{"formula": "monoclinic molybdenum chromium carbide Mo₂Cr₃C₂", "sg": "No. 12", "xc": "OFR2", "ΔEf [eV per atom]": -0.10}